{"formula": "gallium telluride", "sg": "R3̄m", "xc": "HSE06 with spin–orbit coupling", "intrinsic conductivity normalised by the relaxation time τ at 600 K [×10¹⁸ per Ω m s]": 0.0051, "intrinsic conductivity normalised by the relaxation time τ at 900 K [×10¹⁸ per Ω m s]": 0.087}
{"formula": "SnSrS₂", "sg": "P2₁/c", "xc": "HSE06 with spin–orbit coupling", "intrinsic conductivity normalised by the relaxation time τ at 900 K [×10¹⁸ per Ω m s]": 8.9e-05}
{"formula": "orthorhombic tantalum nickel selenide", "xc": "r2SCAN with spin–orbit coupling", "remark": "The undoped crystal's own electrons and holes change the coefficient by 10 μV/K or more up to 10²⁰ per cm³ at 300 K, up to 10²¹ at 600 K and up to 10²¹ at 900 K, and the second set's often at heavier doping and lower temperature too. Those values, of which some even have their sign reversed, hang on the overlap, and on giving electrons and holes the same relaxation time. r2SCAN can close a real gap", "intrinsic σ/τ along the a axis at 300 K [×10¹⁸ per Ω m s]": 50, "intrinsic σ/τ along the a axis at 600 K [×10¹⁸ per Ω m s]": 73, "intrinsic σ/τ along the a axis at 900 K [×10¹⁸ per Ω m s]": 92, "σb/τ (undoped, 300 K) [×10¹⁸ per Ω m s]": 1.8, "σb/τ (undoped, 600 K) [×10¹⁸ per Ω m s]": 1.7, "σb/τ (undoped, 900 K) [×10¹⁸ per Ω m s]": 1.7}
{"formula": "MgZnSnSe4", "sg": "I-4", "xc": "r2SCAN with spin–orbit coupling", "intrinsic conductivity normalised by the relaxation time τ at 900 K [×10¹⁸ per Ω m s]": 0.00021}
{"formula": "tungsten ditelluride", "sg": "Pmn2₁", "xc": "r2SCAN with spin–orbit coupling", "remark": "The undoped crystal's own electrons and holes change the coefficient by 10 μV/K or more up to 10²⁰ per cm³ at 300 K, up to 10²¹ at 600 K and up to 10²¹ at 900 K, and the second set's often at heavier doping and lower temperature too. Those values, of which some even have their sign reversed, hang on the overlap, and on giving electrons and holes the same relaxation time. r2SCAN can close a real gap. HSE06 gives these bands no gap", "ratio of c-axis electrical conductivity to relaxation time at 300 K without doping [×10¹⁸ per Ω m s]": 2.7, "ratio of c-axis electrical conductivity to relaxation time at 600 K without doping [×10¹⁸ per Ω m s]": 3.9, "ratio of c-axis electrical conductivity to relaxation time at 900 K without doping [×10¹⁸ per Ω m s]": 5.0}
{"formula": "AlSr₃As₃", "sg": "Cmce", "xc": "HSE06 with spin–orbit coupling", "intrinsic σ/τ along the a axis at 900 K [×10¹⁸ per Ω m s]": 0.00028, "σb/τ (undoped, 900 K) [×10¹⁸ per Ω m s]": 0.00046, "ratio of c-axis electrical conductivity to relaxation time at 900 K without doping [×10¹⁸ per Ω m s]": 0.00057}
{"formula": "PdRuZr₂Sb₂", "sg": "I4̄2d", "xc": "HSE06 with spin–orbit coupling", "intrinsic σ/τ along the a axis at 600 K [×10¹⁸ per Ω m s]": 0.00012, "intrinsic σ/τ along the a axis at 900 K [×10¹⁸ per Ω m s]": 0.010, "ratio of c-axis electrical conductivity to relaxation time at 600 K without doping [×10¹⁸ per Ω m s]": 9.2e-05, "ratio of c-axis electrical conductivity to relaxation time at 900 K without doping [×10¹⁸ per Ω m s]": 0.0070}
{"formula": "In₂Ag₂Te₃S", "sg": "C2", "xc": "r2SCAN with spin–orbit coupling", "remark": "The undoped crystal's own electrons and holes change the coefficient by 10 μV/K or more up to 10¹⁸ per cm³ at 600 K and up to 10¹⁹ at 900 K, and the second set's often at heavier doping and lower temperature too. Those values, of which some even have their sign reversed, hang on the gap, and on giving electrons and holes the same relaxation time. r2SCAN usually makes a gap too narrow. HSE06 gives these bands a gap of 0.94 eV", "undoped σ/τ along the least conducting axis at 300 K [×10¹⁸ per Ω m s]": 3e-05, "undoped σ/τ along the least conducting axis at 600 K [×10¹⁸ per Ω m s]": 0.015, "undoped σ/τ along the least conducting axis at 900 K [×10¹⁸ per Ω m s]": 0.16}
{"formula": "Ba3AlSb3", "sg": "Cmce", "xc": "HSE06 with spin–orbit coupling", "intrinsic σ/τ along the a axis at 600 K [×10¹⁸ per Ω m s]": 0.0011, "intrinsic σ/τ along the a axis at 900 K [×10¹⁸ per Ω m s]": 0.026, "σb/τ (undoped, 600 K) [×10¹⁸ per Ω m s]": 0.0015, "σb/τ (undoped, 900 K) [×10¹⁸ per Ω m s]": 0.041, "ratio of c-axis electrical conductivity to relaxation time at 600 K without doping [×10¹⁸ per Ω m s]": 0.0021, "ratio of c-axis electrical conductivity to relaxation time at 900 K without doping [×10¹⁸ per Ω m s]": 0.052}
{"formula": "Ag₅AsO₄F₂", "sg": "Amm2", "xc": "HSE06 with spin–orbit coupling", "intrinsic conductivity normalised by the relaxation time τ at 600 K [×10¹⁸ per Ω m s]": 0.00014, "intrinsic conductivity normalised by the relaxation time τ at 900 K [×10¹⁸ per Ω m s]": 0.0094}
{"formula": "CaPdBN", "sg": "P4/nmm", "xc": "HSE06 with spin–orbit coupling", "intrinsic conductivity normalised by the relaxation time τ at 300 K [×10¹⁸ per Ω m s]": 5.3, "intrinsic conductivity normalised by the relaxation time τ at 600 K [×10¹⁸ per Ω m s]": 15, "intrinsic conductivity normalised by the relaxation time τ at 900 K [×10¹⁸ per Ω m s]": 29}
{"formula": "rock-salt YAs", "sg": "Fm-3m", "xc": "r2SCAN with spin–orbit coupling", "remark": "The undoped crystal's own electrons and holes change the coefficient by 10 μV/K or more up to 10²⁰ per cm³ at 300 K, up to 10²⁰ at 600 K and up to 10²¹ at 900 K, and the second set's often at heavier doping and lower temperature too. Those values, of which some even have their sign reversed, hang on the overlap, and on giving electrons and holes the same relaxation time. r2SCAN can close a real gap. HSE06 gives these bands no gap", "intrinsic conductivity normalised by the relaxation time τ at 300 K [×10¹⁸ per Ω m s]": 60, "intrinsic conductivity normalised by the relaxation time τ at 600 K [×10¹⁸ per Ω m s]": 62, "intrinsic conductivity normalised by the relaxation time τ at 900 K [×10¹⁸ per Ω m s]": 65}
{"formula": "BiLuO₂", "sg": "R3̄m", "xc": "r2SCAN with spin–orbit coupling", "remark": "The undoped crystal's own electrons and holes change the coefficient by 10 μV/K or more up to 10²¹ per cm³ at 300 K, up to 10²¹ at 600 K and up to 10²¹ at 900 K, and the second set's often at heavier doping and lower temperature too. Those values, of which some even have their sign reversed, hang on the overlap, and on giving electrons and holes the same relaxation time. r2SCAN can close a real gap. HSE06 gives these bands no gap", "intrinsic conductivity normalised by the relaxation time τ at 300 K [×10¹⁸ per Ω m s]": 550, "intrinsic conductivity normalised by the relaxation time τ at 600 K [×10¹⁸ per Ω m s]": 540, "intrinsic conductivity normalised by the relaxation time τ at 900 K [×10¹⁸ per Ω m s]": 540}
{"formula": "IrSb2", "sg": "P21/c", "xc": "HSE06 with spin–orbit coupling", "intrinsic conductivity normalised by the relaxation time τ at 600 K [×10¹⁸ per Ω m s]": 0.0073, "intrinsic conductivity normalised by the relaxation time τ at 900 K [×10¹⁸ per Ω m s]": 0.17}
{"formula": "pyrargyrite (Ag3SbS3)", "sg": "R3c", "xc": "r2SCAN with spin–orbit coupling", "intrinsic σ/τ along the a axis at 600 K [×10¹⁸ per Ω m s]": 0.00011, "intrinsic σ/τ along the a axis at 900 K [×10¹⁸ per Ω m s]": 0.0074, "ratio of c-axis electrical conductivity to relaxation time at 600 K without doping [×10¹⁸ per Ω m s]": 8.8e-05, "ratio of c-axis electrical conductivity to relaxation time at 900 K without doping [×10¹⁸ per Ω m s]": 0.0063}
{"formula": "PdV2O6", "sg": "C2/c", "xc": "r2SCAN with spin–orbit coupling", "remark": "The undoped crystal's own electrons and holes change the coefficient by 10 μV/K or more up to 10¹⁸ per cm³ at 600 K and up to 10¹⁹ at 900 K, and the second set's often at heavier doping and lower temperature too. Those values hang on the gap, and on giving electrons and holes the same relaxation time. r2SCAN usually makes a gap too narrow. HSE06 gives these bands a gap of 1.99 eV", "intrinsic conductivity normalised by the relaxation time τ at 600 K [×10¹⁸ per Ω m s]": 0.0031, "intrinsic conductivity normalised by the relaxation time τ at 900 K [×10¹⁸ per Ω m s]": 0.064}